| Compound | Symmetry | System | Functional | Remark | Result |
|---|---|---|---|---|---|
| UCu2P2 | P-3m1 | - | r2SCAN meta-GGA | - | distance to the convex hull 0.0 meV/atom; DOS(EF) 0.28 per eV per atom; γ_band 3.35 mJ/(mol K²); theoretical density 8.40 g/cm^3; spin-orbit-corrected formation energy per atom -0.739 eV/atom |
| SrMg4Pt | Pmma | - | r2SCAN meta-GGA | - | distance to the convex hull 8 meV/atom; E_coh 2.83 eV/atom; DOS(EF) 0.52 per eV per atom; γ_band 7.32 mJ/(mol K²); theoretical density 4.25 g/cm^3; spin-orbit-corrected formation energy per atom -0.435 eV/atom |
| Cr3Pd7 | C2/m | - | r2SCAN meta-GGA | - | distance to the convex hull 1 meV/atom; E_coh 4.08 eV/atom; DOS(EF) 1.07 per eV per atom; γ_band 25.2 mJ/(mol K²); theoretical density 10.14 g/cm^3 |
| Co79Y21 glass | - | - | r2SCAN meta-GGA | a learned potential made the glass | vibrational contribution to the entropy at 300 K 4.02 k_B per atom; E_ZPE 31.4 meV/atom |
| Ca7Cu16MnS16 | P-3m1 | element: Mn | r2SCAN, harmonic, at constant volume | - | Cv (r2SCAN, harmonic, T = 298 K) 932 J/(mol K) |
| MgAu4Bi5 | C2/m | - | r2SCAN+rVV10 | - | distance to the convex hull 125 meV/atom; E_coh 3.02 eV/atom; DOS(EF) 0.31 per eV per atom; γ_band 7.2 mJ/(mol K²); theoretical density 11.67 g/cm^3; spin-orbit-corrected formation energy per atom -0.016 eV/atom |
| Zr3GaO | Cmcm | - | r2SCAN meta-GGA | - | CV,m at 50 K 23.0 J/(mol K); CV,m at 100 K 65.0 J/(mol K); CV,m at 200 K 101.0 J/(mol K); CV,m at 298 K 113.0 J/(mol K); CV,m at 600 K 121.5 J/(mol K); CV,m at 1000 K 123.5 J/(mol K) |
| SnPt3O8 | C2/m | - | GGA-PBEsol | - | mean linear thermal expansivity at 300 K 5.289 ppm/°C; heat-capacity-weighted average of the mode Grüneisen parameters at 300 K 1.211; molar heat capacity at constant pressure and 300 K 216.4 J/(mol K); entropy at 298.15 K 204.1 J/(mol K) |